Task: estimate the hybrid DFT (HSE06) result for CaKSbCl₆ (P312, No. 149) (remark: doubtful: two programs disagree under PBEsol).
Answer: hole effective mass (harmonic mean over directions) 6.300 m_0

Q: What does DFT (PBEsol) give for Ca2GeS4 (P21/m)?
A: The hole effective mass (harmonic mean over directions) is 0.598 m_0.

Task: estimate the r²SCAN+D3(BJ) result for BiSbSe3 (Pmn21).
Answer: hole effective mass (harmonic mean over directions) 0.809 m_0, maximum zone-centre vibrational frequency of the computational cell 215.1 cm⁻¹ and energy relative to the composition-weighted average of Sb₂Se₃ and Bi₂Se₃ in their Pnma forms 6.118 meV/atom

Q: What does DFT (r2SCAN) give for Sn₃Ba₂O₈ (C2/m, No. 12)?
A: The hole effective mass (harmonic mean over directions) is 2.171 m_0.

Q: What does N12 give for Cu₃AuO₂ (P2, No. 3)?
A: The hole effective mass (harmonic mean over directions) is 0.509 m_0.

Q: What does DFT (r2SCAN) give for GaCdAgTe₃ (Cc, No. 9) (remark: doubtful)?
A: The hole effective mass (harmonic mean over directions) is 0.144 m_0.

Task: estimate the r²SCAN-L result for K₄HClBr₂ (P2/m, No. 10) (remark: doubtful).
Answer: hole effective mass (harmonic mean over directions) 5.437 m_0

Q: What does HISS give for Cd₃PbSe₂Te₂ (Cm, No. 8)?
A: The hole effective mass (harmonic mean over directions) is 0.579 m_0.

Q: What does MS2 give for InB₃N₄ (Amm2, No. 38)?
A: The hole effective mass (harmonic mean over directions) is 0.576 m_0.

Task: estimate the r²SCAN+D3(BJ) result for ordered AlTe₀.₂₅S₀.₇₅ (Cm, No. 8) (remark: doubtful).
Answer: hole effective mass (harmonic mean over directions) 0.626 m_0

Task: estimate the hybrid DFT (HSE06) result for ordered MgPbTe₀.₅S₀.₅Se (P1̄, No. 2).
Answer: hole effective mass (harmonic mean over directions) 0.708 m_0 and energy relative to the composition-weighted average of MgPbSSe and MgPbTeSe in their C2/m forms 27.07 meV/atom

Task: estimate the DFT (PBEsol) result for ordered KTa₀.₅Nb₀.₅O₃ (R3m, No. 160) (remark: doubtful).
Answer: hole effective mass (harmonic mean over directions) 1.409 m_0